| compound | space group | method | result |
|---|---|---|---|
| monoclinic LaScTaNbO8 | #3 | r2SCAN | cell volume 153.7 Å³; number of formula units Z 1; volume per atom 12.81 Å³ |
| tetragonal GeSi3 | #115 | AM05 | cell volume V 82.76 Å³; number of formula units Z 1 |